DFT results

Compound; Symmetry; Case; Method; Result
Ba2SrPt7B2; R-3m; -; DFT (r2SCAN); "Sr quadrupolar coupling constant CQ (absolute value) 83.5 MHz; highest zero-field quadrupole resonance frequency of the Sr nuclei 13.9 MHz; B-site field-gradient asymmetry parameter 0.00"
TiOsCoGa; F-43m, #216; -; DFT (r2SCAN); lowest optical phonon frequency at Γ (imaginary shown as negative) 213.0 cm-1
Rb2B4O7; P-1, #2; -; DFT (r2SCAN); magnetic moment per atom 0.00 Bohr magnetons per atom
K2CdGeSe4; I-4, #82; (100) surface plane, 3.8 Å thick; DFT (PBEsol); surface electron affinity χ 3.50 eV